Simulation summary

Within HSE, RbSn₂VBr₈ (No. 2) is found to have a computed electronic band gap of 1.80 eV.